Simulation summary

Calculations on Zr4IrZn (I422) with r2SCAN meta-GGA yield a formation enthalpy of -0.4 eV atom⁻¹.
Calculations on Cu₄ZrCd (F4̄3m, no. 216) with HSE06 hybrid DFT yield a formation enthalpy of -0.1 eV atom⁻¹.
Calculations on HgZn3SeTe3 (Pmm2) with GGA-PBEsol yield a formation enthalpy of -0.4 eV atom⁻¹.
With rev-vdW-DF2, we obtain for InAl2Se3 (C2/m) a formation enthalpy of -0.6 eV atom⁻¹.
Calculations on Pr₂Te₄O₁₁ (C2/c, no. 15) with GGA-PBE yield a formation enthalpy of -1.8 eV atom⁻¹.
With r2SCAN meta-GGA, we obtain for K2PdO3 (P63/mcm) a formation enthalpy of -1.1 eV atom⁻¹.
Calculations on DyB2C (P42/mbc) with r2SCAN meta-GGA yield a formation enthalpy of -0.6 eV atom⁻¹.
With r²SCAN+rVV10, we obtain for HgLa₅Te₄ (I4/m, no. 87) a formation enthalpy of -1.6 eV atom⁻¹.
Calculations on Ir8Cu (I4/mmm) with r2SCAN meta-GGA yield a formation enthalpy of 0.1 eV atom⁻¹.
With r2SCAN meta-GGA, we obtain for Au₄Pd₃Cr (Immm, no. 71) a formation enthalpy of -0.1 eV atom⁻¹.
Calculations on Cu5Si2S7 (Cc) with r2SCAN meta-GGA yield a formation enthalpy of -0.5 eV atom⁻¹.
With r2SCAN meta-GGA, we obtain for Cu2CdSiS4 (I-42m) a formation enthalpy of -0.6 eV atom⁻¹.